Simulation summary

## BiMg2O2(AsO4) in Cmcm
hybrid DFT (HSE06) results
net magnetic moment: 0.00 μB/formula unit

## Y3Se4 in I4/mmm
DFT (r2SCAN) results
net magnetic moment: 0.00 μB/formula unit

## SrSn3Te4 in Pm-3m
r2SCAN+rVV10 results
net magnetic moment: 0.00 μB/formula unit

## HfSi2N4 in R-3
DFT (r2SCAN) results
net magnetic moment: 0.00 μB/formula unit

## Eu4OI6 in P63mc
r2SCAN+rVV10 results
net magnetic moment: 28.00 μB/formula unit

## Ta14W2Sb in I4/mmm
r2SCAN+rVV10 results
net magnetic moment: 0.00 μB/formula unit

## Mg7CrS8 in I4/mmm
DFT (r2SCAN) results
remark: the magnetic order is undecided
net magnetic moment: 4.0 μB/formula unit

## K3Na2AlGe2S8 in P1
DFT (r2SCAN) results
net magnetic moment: 0.00 μB/formula unit

## cubic Laves phase GdFe2
B3LYP results
net magnetic moment: 3.19 μB/formula unit

## Sb8Se3 in R-3m
r2SCAN+rVV10 results
net magnetic moment: 0.00 μB/formula unit

## Ba2CaOsO6 in Fm-3m
TPSS results
net magnetic moment: 2.00 μB/formula unit

## Zr3Ru4Bi in P4/mmm
r2SCAN+rVV10 results
remark: the magnetic order is undecided
net magnetic moment: 0.86 μB/formula unit

## LiAlSnSe4 in I-4
r2SCAN+rVV10 results
net magnetic moment: 0.00 μB/formula unit

## YCo2In in Pmma
DFT (r2SCAN) results
net magnetic moment: 0.00 μB/formula unit

## SrIrO3 in P63/mmc
DFT (r2SCAN) results
net magnetic moment: 0.00 μB/formula unit

## YZnGaO4 in P4122
DFT (r2SCAN) results
net magnetic moment: 0.00 μB/formula unit